* CN5Ta4W2 (No. 6): DFT (PBEsol) volume of the conventional unit cell (Z = 1) 133.6 Å³
* Al5As7Ga2 (No. 5): DFT (PBEsol) volume of the conventional unit cell 643.6 Å³, number of atoms in the cell 28
* In2O3 (No. 62): DFT (PBEsol) volume of the conventional unit cell 237.4 Å³, number of formula units Z 4
* InO24Pb7Zr8 (No. 1): B3LYP volume of the conventional unit cell (40 atoms) 600.8 Å³
* S8SnTa2Ti (No. 2): HSE06+D3(BJ) volume of the conventional unit cell 233.6 Å³, number of atoms in the cell 12
* GaAlSb2 (Cm): AM05 volume of the conventional unit cell 184.3 Å³, number of formula units Z 2
* GePd3Si2Ti3 (No. 189): optB86b-vdW volume of the conventional unit cell 136.1 Å³, number of atoms in the cell 9
* S3Sc4Se (No. 65): r2SCAN meta-GGA volume of the conventional unit cell 293.8 Å³, number of formula units Z 2, volume per atom 18.36 Å³
* Cu2Ga5Sc4 (No. 10): r2SCAN meta-GGA volume of the conventional unit cell (11 atoms) 192.2 Å³, volume per atom 17.47 Å³
* wurtzite HgSe (No. 186): r2SCAN meta-GGA volume of the conventional unit cell (Z = 2) 118.9 Å³
* Al5Ir (No. 167): MACE-MPA-0 (machine-learned potential) volume of the conventional unit cell (hexagonal axes, Z = 6) 531.4 Å³
* Cs2NaTaTe3Se (Cm): r2SCAN meta-GGA volume of the conventional unit cell 657.6 Å³, number of formula units Z 2
* Re2S3Te5W2 (No. 156): r2SCAN+rVV10 (remark: doubtful) volume of the conventional unit cell 271.0 Å³, number of formula units Z 1
* S8Sn2TaTi (No. 10): r2SCAN+D3(BJ) volume of the conventional unit cell 258.7 Å³, number of formula units Z 1
* Ba2SrAl2N4 (P21/c): r2SCAN meta-GGA volume of the conventional unit cell (Z = 4) 615.2 Å³, volume per atom 17.09 Å³
* ordered BaSn0.5Ge0.5O3 (No. 225): r2SCAN meta-GGA volume of the conventional unit cell 518.4 Å³, number of atoms in the cell 40
* La2NiO6Ti (No. 225): DFT (PBEsol) volume of the conventional unit cell (40 atoms) 465.2 Å³
* LaRh4Sn3Sr2 (No. 115): r2SCAN meta-GGA volume of the conventional unit cell 235.5 Å³, number of atoms in the cell 10
* MoRu3 (No. 225): MACE-MPA-0 (machine-learned potential) volume of the conventional unit cell (Z = 4) 236.9 Å³
* IrNi7 (No. 225): r2SCAN meta-GGA volume of the conventional unit cell (Z = 4) 356.8 Å³
* Bi2Se3 (No. 167): SCAN+rVV10 volume of the conventional unit cell (hexagonal axes) 928.7 Å³, number of formula units Z 6
* LaNaNiO6Ru (No. 15): r2SCAN+U volume of the conventional unit cell (40 atoms) 464.8 Å³, volume per atom 11.62 Å³
* AlF6NaZn (No. 74): r2SCAN meta-GGA volume of the conventional unit cell 497.5 Å³, number of atoms in the cell 36
* Y2PtSi (P21/m): PET-OMAD-S (machine-learned potential) volume of the conventional unit cell 173.9 Å³, number of formula units Z 2
* Ti4PdAg3 (P4/mmm): vdW-DF3-opt1 volume of the conventional unit cell (Z = 1) 128.4 Å³
* AuBiMg (No. 156): r2SCAN meta-GGA volume of the conventional unit cell 72.19 Å³, number of atoms in the cell 3
* CLi2O3 (No. 105): HSE06 hybrid DFT volume of the conventional unit cell 137.9 Å³, number of formula units Z 2
* ordered Ge0.25Si0.75C (No. 25): DFT-LDA volume of the conventional unit cell 86.57 Å³, number of atoms in the cell 8, volume per atom 10.82 Å³
* Ba3STe2 (No. 164): PET-OMAD-S (machine-learned potential) volume of the conventional unit cell (Z = 1) 229.4 Å³
* Fe2Pd5Pt (I4/mmm): HSE06 hybrid DFT volume of the conventional unit cell 232.2 Å³, number of formula units Z 2
* Ti3CoZn (P21/m): r2SCAN meta-GGA volume of the conventional unit cell (Z = 2) 152.9 Å³
* AgPd3Zn4 (No. 166): SevenNet-0 (machine-learned potential) volume of the conventional unit cell (hexagonal axes) 368.8 Å³, number of formula units Z 3